## Mg2Hf3Pt3 [No. 193]
DFT (r2SCAN) results
DOS at the Fermi level (SOC included): 0.51 per eV per atom
cohesive energy per atom with spin-orbit coupling (SOC): 5.57 eV per atom

## Yb3Cu4Si4 [No. 12], neutral Yb on the Cu site (Yb_Cu), vs. pure elements, 33 atoms/cell
DFT-PBEsol results
E_f: 1.2 eV

## CuAu2TaTe4 [No. 111], carriers: holes
full matrix elements in PBEsol, on HSE06's bands results
hole mobility μ_h (full matrix elements): 550 cm²/Vs

## RbPtAtO6 [No. 149]
DFT (r2SCAN) results
principal component of the electric field gradient at the oxygen site: -14.8 ×10²¹ V/m²
EFG asymmetry parameter η at the O site: 0.61
magnitude of the O quadrupole coupling constant: 9.19 MHz
position of the highest-frequency peak in the oxygen NQR spectrum: 2.59 MHz

## ZrPdAuZn [No. 216]
MACE-MPA-0 (machine-learned potential) results
minimum optical phonon frequency ω_min at the Γ point (imaginary modes negative): 83.62 cm-1

## C12H16CaCl2N4O4 [No. 15]
r²SCAN+rVV10 results
DOS effective mass m_d* of the conduction band: 11 mₑ
effective density of states in the conduction band at 300 K: 9.4e+20 cm⁻³
energy separation between the two lowest conduction bands: 0.00 eV
hole effective mass m_p*: 29 mₑ
density-of-states mass m_d* for holes: 25 mₑ
N_V (300 K): 3.1e+21 cm⁻³

## β-Ag2CdI4 [No. 121], -1.2% biaxial strain parallel to (100)
vdW-DF-cx results
minimum optical phonon frequency ω_min at the Γ point (imaginary modes negative): 26.64 cm-1

## Ti2CuIn [No. 139]
DFT (r2SCAN) results
net spin moment: 0.0 μ_B/atom

## NiPd2Sb4 [No. 12]
DFT (r2SCAN) results
imaginary part of the interband dielectric function at 3 eV: 13
imaginary part of the interband dielectric function at 5 eV: 5.3

## Fe13Ge3 [No. 221]
DFT-PBEsol results
electron-phonon resistivity at 300 K: 31 μΩ cm

## ScGaSi [No. 12]
DFT (r2SCAN) results
magnitude of the Ga quadrupole coupling constant: 16.7 MHz
position of the highest-frequency peak in the gallium NQR spectrum: 8.36 MHz
principal component of the electric field gradient at the silicon site: 2.99 ×10²¹ V/m²
EFG asymmetry parameter η at the Si site: 0.05

## ordered Hf0.75Ti0.25N(01-18) slab [No. 166]
the study of adsorption in BEEF-vdW (on RPBE's structures) results
BEEF-vdW error estimate for E_ads(O): 0.41 eV

## EuMgNi2Ge2 [No. 164]
DFT (r2SCAN) results
magnitude of the Mg quadrupole coupling constant: 7.46 MHz
position of the highest-frequency peak in the magnesium NQR spectrum: 2.24 MHz
principal component of the electric field gradient at the nickel site: 1.74 ×10²¹ V/m²
EFG asymmetry parameter η at the Ni site: 0.05
magnitude of the Ni quadrupole coupling constant: 6.83 MHz
position of the highest-frequency peak in the nickel NQR spectrum: 3.42 MHz

## Rb2CuCoCl6 [No. 12]
r²SCAN+U results
electron effective mass m*: 2.10 mₑ

## GeTaS3 [No. 62]
r²SCAN+rVV10 results
abs. cross section per particle volume (small sphere in water, 400–700 nm): 18 μm²/μm³
abs. cross section per particle volume (small sphere in water, 700–1350 nm): 5.0 μm²/μm³

## MgVGe [P4/nmm], (100) surface, 9.5 Å film
hybrid DFT (HSE06) results
density of states within about 0.2 eV of the Fermi energy: 0.359 states/eV per atom

## CaAu2 [No. 194]
DFT (r2SCAN) results
elastic stiffness C11: 116 GPa
elastic stiffness C12: 107 GPa
elastic stiffness C13: 43.5 GPa
elastic stiffness C33: 66.2 GPa
elastic stiffness C44: 22.4 GPa

## Ca2ZrWO6 [No. 14]
r²SCAN+U results
W-projected spin moment magnitude from a calculation with spin-orbit coupling: 0.89 Bohr magnetons

## P21/c La2SiO5(100) on top of R-3m BaTiF6(10-10)
r²SCAN+rVV10 with HSE06 band edges results
valence band offset (La2SiO5 relative to BaTiF6): 3.52 eV
conduction band offset (La2SiO5 relative to BaTiF6): 3.13 eV

## ZnInF5 [No. 15], neutral F vacancy defect (Vac_F) (site 2 of 3), vs. pure elements, 28 atoms/cell
hybrid DFT (HSE06) results
remark: doubtful: it includes the strain energy of another functional's geometry
E_f: 5.3 eV

## CsRb2InP2 [No. 72]
r²SCAN+rVV10 results
valence-band separation E_v1 − E_v2: 0.04 eV

## BaPt2Zn4 [No. 139]
hybrid DFT (HSE06) results
mean atomic volume: 18 Å3/atom

## TiNbRu [I4mm]
DFT (r2SCAN) results
minimum optical phonon frequency ω_min at the Γ point (imaginary modes negative): 173.5 cm-1

## Co3PdTe8 [No. 12]
r²SCAN+rVV10 results
remark: metallic, and in good metals electrons carry most of the heat
B/G: 2.41
longitudinal speed of sound: 3.22 km/s
transverse acoustic velocity: 1.66 km/s
v_m: 1.86 km/s
Debye temperature T_D: 195 K
minimum lattice thermal conductivity κ_min: 0.45 W m-1 K-1